formula	space group	theory	result
Ag2Co3Ta2	R3m, rhombohedral	DFT (r2SCAN)	unit cell volume (hexagonal axes, Z = 3) 319.1 Å³; volume per atom 15.19 Å³
CaYPd2As2	P-3m1	DFT-PBEsol	unit cell volume (6 atoms) 121.5 Å³; volume per atom 20.24 Å³
Ga3N2P	P3m1, trigonal	MACE-MPA-0 (machine-learned potential)	unit cell volume 171.8 Å³; number of formula units Z 2; volume per atom 14.32 Å³
cotunnite-type ZrO2	Pnma	DFT-PBEsol	unit cell volume (Z = 4) 119.3 Å³; volume per atom 9.945 Å³